DFT results

Ni7GeO12 (R3), start: r²SCAN by DFT (r2SCAN) -> band gap of the r2SCAN run from which G0W0 starts 0.80 eV